Within r2SCAN, MoTaW4 (space group Cmmm) is found to have a unit-cell volume (Z = 2) of 193.7 Å³.

orthorhombic intermetallic ScAgZn₁₄ (space group Amm2, orthorhombic) was studied in r2SCAN, where its unit-cell volume (32 atoms) equals 485.8 Å³.